Q: What does r2SCAN+rVV10 with HSE06 band edges give for Y-site Mg in BaYAgSe<sub>3</sub> in Cmcm (defect formation energy minimized over growth conditions)?
A: The defect formation energy E^f for a mid-gap Fermi level is 0.09 eV.